Formula  Space group  Theory  Result
GeV2O4F2  Pnma  r2SCAN+U  magnitude of the V quadrupole coupling constant 11.2 MHz; highest V NQR frequency 2.36 MHz; principal EFG component V_zz at the F site 8.55 ×10²¹ V/m²; η_Q(F) 0.23
Li4NiRuO6  C2  r2SCAN+U  magnitude of the Ru quadrupole coupling constant 36.9 MHz; highest Ru NQR frequency 10.6 MHz
LaAuSbS  R-3m, No. 166  r2SCAN+rVV10  magnitude of the Sb quadrupole coupling constant 250 MHz; highest Sb NQR frequency 74.9 MHz; principal EFG component V_zz at the S site 0.47 ×10²¹ V/m²; η_Q(S) 0.00; magnitude of the S quadrupole coupling constant 0.795 MHz; highest S NQR frequency 0.397 MHz
Ca₂NiGa₇  P-4m2, No. 115  r²SCAN  magnitude of the Ni quadrupole coupling constant 2.53 MHz; highest Ni NQR frequency 1.27 MHz
Sc3Mg3PdPt2  P-62m  r²SCAN  magnitude of the Mg quadrupole coupling constant 2.04 MHz; highest Mg NQR frequency 0.606 MHz; principal EFG component V_zz at the Pd site 4.57 ×10²¹ V/m²; η_Q(Pd) 0.00; magnitude of the Pd quadrupole coupling constant 73.0 MHz; highest Pd NQR frequency 21.9 MHz
Ti₆RuAl  C2/m, No. 12  r²SCAN  magnitude of the Al quadrupole coupling constant 1.78 MHz; highest Al NQR frequency 0.472 MHz
Sc2Ni4GaSi3  P-4m2  r²SCAN  magnitude of the Ga quadrupole coupling constant 15.6 MHz; highest Ga NQR frequency 7.81 MHz
LaPdGa₃  Cmcm, No. 63  r²SCAN  magnitude of the Pd quadrupole coupling constant 83.3 MHz; highest Pd NQR frequency 24.9 MHz
La6CoAu2N  P21/c  r²SCAN  magnitude of the N quadrupole coupling constant 0.148 MHz; highest N NQR frequency 0.125 MHz
RbHgBrF2  P21/m  r2SCAN+rVV10  magnitude of the Br quadrupole coupling constant 292 MHz; highest Br NQR frequency 146 MHz
Sc5Al2Bi  I4/mcm  r²SCAN  magnitude of the Bi quadrupole coupling constant 218 MHz; highest Bi NQR frequency 36.3 MHz
CsCuBeS2  Cmme  r²SCAN  magnitude of the Cu quadrupole coupling constant 57.1 MHz; highest Cu NQR frequency 28.9 MHz; principal EFG component V_zz at the Be site -0.045 ×10²¹ V/m²; η_Q(Be) 0.39; magnitude of the Be quadrupole coupling constant 0.058 MHz; highest Be NQR frequency 0.030 MHz
La₂Rh₃CuAl₄  P-4m2, No. 115  r²SCAN  magnitude of the Cu quadrupole coupling constant 16.1 MHz; highest Cu NQR frequency 8.07 MHz
NaTaN₂  R-3m, No. 166  r²SCAN  magnitude of the Ta quadrupole coupling constant 557 MHz; highest Ta NQR frequency 119 MHz; principal EFG component V_zz at the N site 0.52 ×10²¹ V/m²; η_Q(N) 0.00; magnitude of the N quadrupole coupling constant 0.258 MHz; highest N NQR frequency 0.193 MHz
BiCrO3  R3c  r2SCAN+U  magnitude of the Cr quadrupole coupling constant 1.70 MHz; highest Cr NQR frequency 0.849 MHz; principal EFG component V_zz at the O site -3.33 ×10²¹ V/m²; η_Q(O) 0.58; magnitude of the O quadrupole coupling constant 2.06 MHz; highest O NQR frequency 0.584 MHz
La6Mg2CoN  I4/m  r²SCAN  magnitude of the Co quadrupole coupling constant 57.1 MHz; highest Co NQR frequency 12.2 MHz; principal EFG component V_zz at the N site 1.70 ×10²¹ V/m²; η_Q(N) 0.00; magnitude of the N quadrupole coupling constant 0.842 MHz; highest N NQR frequency 0.631 MHz
Ba₂MnSbSe₅  Cmc2₁, No. 36  r2SCAN+rVV10  magnitude of the Sb quadrupole coupling constant 184 MHz; highest Sb NQR frequency 55.0 MHz
Cs₂VBr₅  I4mm, No. 107  r2SCAN+U+rVV10  magnitude of the V quadrupole coupling constant 10.6 MHz; highest V NQR frequency 2.08 MHz
Fe3SnGe  R-3m  r²SCAN  magnitude of the Ge quadrupole coupling constant 35.7 MHz; highest Ge NQR frequency 5.95 MHz
BaCoP  Cmce  r²SCAN  magnitude of the Co quadrupole coupling constant 93.4 MHz; highest Co NQR frequency 19.5 MHz; principal EFG component V_zz at the P site 4.60 ×10²¹ V/m²; η_Q(P) 0.95
Sr₃ZnCoO₆  C2/c, No. 15  r2SCAN+U  magnitude of the Co quadrupole coupling constant 146 MHz; highest Co NQR frequency 30.6 MHz
TlSn₂SbO₈  Cmmm, No. 65  r²SCAN  magnitude of the Sb quadrupole coupling constant 101 MHz; highest Sb NQR frequency 30.2 MHz
Nb₅B₂As  I4/mcm, No. 140  r²SCAN  magnitude of the As quadrupole coupling constant 46.1 MHz; highest As NQR frequency 23.0 MHz
NaBaB₅O₉  P2₁/c, No. 14  r²SCAN  magnitude of the Ba quadrupole coupling constant 67.9 MHz; highest Ba NQR frequency 37.8 MHz